Calculations on KCoTaS$_3$ in No. 11 with r2SCAN yield a magnetic moment of 1.21 μB per formula unit.